At the r2SCAN level, CaPtO3 in R-3 shows a cohesive energy with spin-orbit coupling of 4.89 eV/atom.
According to r2SCAN+rVV10, W (110)/ZnGa2O4 (001) (remark: this method failed a lab check: a work of adhesion's change between two substrates) has a work of separation of 1.59 J/m², a work of adhesion (at most twice the metal's surface energy) of 1.59 J/m² and a contact angle of 126 degrees.